## Fe2Ir (space group Cmcm), (131) surface
r2SCAN results
specific surface energy: 2.48 J/m²

## Fe8Rh3Pd (space group Immm)
r²SCAN, harmonic results
lowest zone-center optical phonon frequency from r2SCAN (imaginary modes shown as negative): 101 1/cm
ω_max(Γ) (r2SCAN, no LO-TO splitting): 274 1/cm
ω_min at cell-doubling q-points (r2SCAN, negative if imaginary): 63 1/cm
r²SCAN minimum phonon frequency (negative if imaginary, otherwise set to 0): 0 1/cm
max. phonon freq. (r2SCAN): 286 1/cm
centre of gravity of the r²SCAN vibrational density of states: 196 1/cm

## Sc₂S₅ (space group C2/c)
r²SCAN+rVV10 results
computed minimum direct energy gap: 1.76 eV

## La₂Ni₅C₃ (space group P4/mbm)
r2SCAN results
ε1 at 633 nm: 0.32
absorptive part ε2 of the complex permittivity for 633 nm light: 13

## barium monoferrite (BaFe₂S₄)
r2SCAN results
remark: has imaginary modes; without LO-TO splitting
maximum zone-center phonon frequency (no LO-TO splitting): 400 1/cm

## Pt₅InP (space group P4/mmm)
phonons alone in r²SCAN, at 300 K results
electron λ_mfp (300 K, r2SCAN): 21.1 nm

## Ag2CdSiS4 (space group I-42m), electrons
r²SCAN + SOC results
thermopower at 600 K for a doping level of 1e+18 cm⁻³: -392 μV K⁻¹
thermopower at 600 K for a doping level of 1e+19 cm⁻³: -203 μV K⁻¹
thermopower at 600 K for a doping level of 1e+20 cm⁻³: -68 μV K⁻¹

## Tl₂CuRhF₆ (space group Fm3̄m)
r²SCAN + SOC results
valence-band spin splitting Δv: 0.00 meV
VB spin-splitting coefficient α: 0.00 eV Å
SOC-induced conduction-band spin splitting: 0.00 meV
spin-splitting coefficient αCB: 0.00 eV Å

## YRu₂P₂ (space group I4/mmm)
r2SCAN results
4d orbital population per Y atom (occupied states): 2.1
barycentre of the filled part of the Y 4d band referenced to the Fermi energy: -3.32 eV
4d orbital population per Ru atom (occupied states): 7.4
barycentre of the filled part of the Ru 4d band referenced to the Fermi energy: -3.29 eV
3p orbital population per P atom (occupied states): 3.4
barycentre of the filled part of the P 3p band referenced to the Fermi energy: -5.55 eV

## ordered Ga₀.₈₇₅Al₀.₁₂₅P₀.₂₅As₀.₇₅ (space group R3m), In_{Ga} center (site 4 of 7), 1 of 21 replaced
vdW-DF3-opt1 results
remark: doubtful: it includes the strain energy of another functional's geometry
ΔE_sub: 0.28 eV

## ordered Hf₁.₅Zr₁.₅N (space group R32), at p = 3 GPa
r2SCAN results
near-Fermi-level density of states (DOS, window half-width ≈ 0.2 eV): 0.698 states/eV per atom

## Mg2PbGePAs3 (space group P1)
PBEsol results
orientationally averaged effective hole mass (harmonic average): 0.135 mₑ
G_VRH: 21.99 GPa
Hill-averaged Young's modulus: 57.92 GPa
isotropic Poisson ratio (VRH): 0.317
longitudinal wave velocity of the polycrystalline aggregate: 4.196 km/s

## CrIr₇ (space group Fm3̄m), Co_{Cr} center, 1 of 4 replaced
r²SCAN+rVV10 results
remark: doubtful
net spin magnetisation per cell: 8.037 μ_B

## GeTe2 (space group Fdd2)
r2SCAN results
lowest ω_opt(Γ) (< 0 if imaginary): 14.54 1/cm

## SrO(100) [Fm3̄m]/BaO₂(001) [I4/mmm], fit 2
r²SCAN+rVV10 with HSE06 band edges results
barrier height for holes going from SrO to BaO₂: 0.301 eV
barrier height for electrons going from BaO₂ to SrO: 1.22 eV

## C₁₄H₇ClN₄O₅ (space group P1̄)
r²SCAN+rVV10 results
distance to the convex hull: 471 meV per atom
cohesion energy: 5.20 eV atom⁻¹
D_calc: 1.78 g/cc